Simulation summary

| Formula | Space group | Case | Method | Theoretical bandgap [eV] | experimental value |
|---|---|---|---|---|---|
| CuGaSnSe4 | I-4, tetragonal | +1% isotropic strain within the (001) plane | HSE06 | 1.60 | unstrained CuGaSnSe4 (tetragonal): band gap = 1.42 eV |
| InVO4-I | - | - | r²SCAN | 3.35 | - |
| EuFCl | P4/nmm | (100) surface, 10.1 Å film | HSEsol | 2.32 | - |
| AcAm3N4 | Cmmm, orthorhombic | - | r²SCAN | 0.00 | - |